Computed values

1. Cu3TaTi4 (space group P4/mmm): PBEsol+DMFT largest screened d-shell local moment in the paramagnetic phase 0.365 Bohr magnetons, largest instantaneous d-shell magnetic moment 1.702 Bohr magnetons, quasi-particle mass in units of the bare band mass 1.264
2. Mn3GaN (space group R-3m): PBEsol+DMFT largest screened d-shell local moment in the paramagnetic phase 1.269 Bohr magnetons, largest instantaneous d-shell magnetic moment 2.314 Bohr magnetons